Simulation summary

Fr4NaHg3F12 in Im-3m was studied in r²SCAN, where its occupation n_5d per Hg atom equals 9.8, its occupied Hg 5d band center relative to the Fermi level equals -4.58 eV, its occupation n_2p per F atom equals 5.7 and its occupied F 2p band center relative to the Fermi level equals -2.35 eV.
InF3(01-12)/AlGaAs2(100) [zincblende (110)] was studied in r2SCAN+rVV10 with HSE06 band edges, where its valence band offset Ev(film) − Ev(substrate) equals -5.60 eV and its conduction band offset Ec(film) − Ec(substrate) equals -0.911 eV.
Within r²SCAN, La2ScZrAs4 in P2/m is found to have a width of the photon-energy range with hyperbolic dispersion of 0.00 eV and an interband ε2 averaged over 800–2500 nm of 3.7.
Within r2SCAN+rVV10, arsenolite (As4O6) in Fd-3m is found to have an electron effective mass mn* (density of states) of 4.3 mₑ, an effective conduction band density of states (300 K) of 2.2e+20 cm^-3, an energy separation between the two lowest conduction bands of 0.00 eV, an effective mass of holes of 5.6 mₑ, a hole density-of-states effective mass of 19 mₑ and a VB effective density of states at 300 K of 2e+21 cm^-3.
Within r2SCAN+rVV10, RhSbS4 in C2/m (T = 300 K) is found to have a frequency at which the normalised accumulated lattice thermal conductivity for 100 nm crystallites reaches 50% of 94 cm⁻¹ and a frequency at which the normalised accumulated lattice thermal conductivity for 100 nm crystallites reaches 90% of 164 cm⁻¹.
Within r2SCAN+rVV10 shifted to the HSE06 gap, CsAlSbH in R3m is found to have a calculated absorption onset energy minus bandgap of 0.09 eV, a direct absorption onset at α = 10 μm⁻¹ of 2.99 eV, a direct contribution to the absorption coefficient at 589 nm of 0.00 per μm and a maximum theoretical PV efficiency for a 0.5-micrometer-thick absorber (direct absorption only) of 12.1 %.
Within r2SCAN+U, Sr2FeOsO6 in Fm-3m is found to have an Os–O nearest-neighbor distance of 1.95 Å, a Fe–O nearest-neighbor distance of 1.99 Å and a Sr–O nearest-neighbor distance of 2.79 Å.
Within HSE, CdZn4S2Te3 in R3m (-0.8% biaxial strain in the (10-10) plane) is found to have a lowest Γ-point phonon frequency excluding acoustic modes (imaginary reported as negative) of 28.71 cm⁻¹.
Mg3HfIn4 in I4/mmm was studied in r²SCAN, where its density of states at the Fermi level equals 0.40 per eV per atom.
Within r²SCAN, Cr2IrPt in Pmm2 is found to have a density of states at the Fermi level of 0.69 per eV per atom.
Within WC, ordered Hf0.5Zr0.5Mo2 in F-43m (constrained to the HfZrCo4 lattice) is found to have a N(E) within ~0.2 eV of EF of 0.588 states/eV per atom.
HfNbCoSi2 in C2/m was studied in r²SCAN, where its Nb quadrupolar coupling constant CQ (absolute value) equals 45.3 MHz, its highest pure quadrupole resonance frequency of niobium equals 6.98 MHz, its main component Vzz of the EFG tensor at Co equals 5.16 ×10²¹ V/m², its Co quadrupolar asymmetry parameter ηQ equals 0.65, its Co quadrupolar coupling constant CQ (absolute value) equals 52.4 MHz and its highest pure quadrupole resonance frequency of cobalt equals 10.7 MHz.
Within r²SCAN, the NaLi3Be2F8(100) surface in Pmma is found to have a specific surface energy of 0.47 J/m2.
The (021) surface of ScPd2Au in Pmmn was studied in r2SCAN+rVV10, where its vacuum work function equals 4.20 eV.
Within HSE12s, Mo8Cr in I4/mmm (biaxially strained by +1% in the (001) plane) is found to have a calculated energy gap of 0.00 eV.
Hg6S2TeSe3 in P1 was studied in GGA-PBEsol, where its polycrystalline shear wave velocity equals 1.333 km/s and its Debye temperature (elastic) equals 146.6 K.